* AgAsSe in P-3m1: OFR2 cell volume 151.1 Å³, number of formula units Z 2